compound	space group	functional	result
B3 zinc oxide	-	BLYP	cell volume V (8 atoms) 102.0 Å³
TiMo$_{2}$Zr$_{6}$N$_{3}$	C2/m, No. 12	r2SCAN+D3(BJ)-ATM	conventional cell volume 399.3 Å³; number of atoms in the cell 24
Ba$_{4}$BiSn$_{3}$O$_{12}$	Im$\bar{3}$m, No. 229	DFT-r2SCAN	cell volume (40 atoms) 591.6 Å³
Ru$_{2}$SiS$_{4}$	Fd$\bar{3}$m, No. 227	DFT-r2SCAN	volume of the conventional unit cell 943.6 Å³; number of formula units Z 8; volume per atom 16.85 Å³